Simulation summary

Fe2NiP (space group I-4, tetragonal) by r2SCAN → site moments (P) -0.06 μB
Y5Zn2Sn (space group I4/mcm, tetragonal) by r2SCAN → electrons per atom (filled shells, Sn 5p) 3.3, band centre from the Fermi level (filled shells, Sn 5p) -2.01 eV
ScIn(BO3)2 (space group R-3), Mg on In's site, in the growth that favours it most by r2SCAN with HSE06 band edges (remark: further charges may be stable) → formation energy with Fermi level at valence band top (charge 0) 1.60 eV, formation energy with Fermi level at valence band top (charge -1) 2.79 eV
YMn9Si4 (space group I4/mcm, tetragonal) by r2SCAN → mean Bader charge (Y) 1.77 e, mean Bader charge (Mn) 0.13 e, mean Bader charge (Si) -0.73 e
rhombohedral LAO (space group R-3c, rhombohedral), V_La–Mg_Al center by PBE0 (remark: the host may rearrange around Mg_Al–v_La(0)) → binding energy (positive if they attract) (Mg_Al(0) + v_La(0) → Mg_Al–v_La(0)) 1.43 eV
TiP2O6F2 (space group P-3m1, trigonal), holes by r2SCAN with spin–orbit coupling → Seebeck coefficient at 300 K (doping 1e+18 per cm³) 643 μV/K, Seebeck coefficient at 300 K (doping 1e+19 per cm³) 445 μV/K, Seebeck coefficient at 300 K (doping 1e+20 per cm³) 248 μV/K, Seebeck coefficient at 300 K (doping 1e+21 per cm³) 67 μV/K
rock-salt yttrium arsenide, isolated Sn solute atom by r2SCAN (remark: it replaces As; with a chemical potential of -3.63 eV for the replaced atom) → heat of solution from its element -0.72 eV
CuBe2GaSe4 (space group I-42m, tetragonal) by r2SCAN → mean Bader charge (Cu) 0.39 e, mean Bader charge (Be) 1.63 e, mean Bader charge (Ga) 1.09 e, mean Bader charge (Se) -1.19 e
YPS (space group Pnma, orthorhombic), holes by HSE06 with spin–orbit coupling → highest power factor over relaxation time (300 K) 9.9 ×10¹⁰ W/(m K² s), highest power factor over relaxation time (600 K) 22 ×10¹⁰ W/(m K² s), highest power factor over relaxation time (900 K) 32 ×10¹⁰ W/(m K² s)
AcCrO4 (space group I41/amd) by r2SCAN+U shifted to the HSE06 gap → refractive index at long wavelengths 1.98, electronic permittivity 3.91, refractive index at 589 nm 2.04, birefringence at long wavelengths 0.134, birefringence at 589 nm 0.124, onset of direct absorption at 1 per μm 2.37 eV
NiCoSnF6 (space group P312, trigonal) by r2SCAN+U → elastic constant (C11) 121 GPa, elastic constant (C12) 73.1 GPa, elastic constant (C13) 65.8 GPa, elastic constant (C33) 82.0 GPa, elastic constant (C44) 32.8 GPa, elastic constant (C15) -9.5 GPa
AgCdCr4Se8 (space group F-43m, cubic) by r2SCAN → shear modulus 18.3 GPa, Young's modulus 50.6 GPa, Poisson ratio 0.38, density 5.67 g/cm³, hydrostatic bulk modulus 71.6 GPa, universal anisotropy index 0.13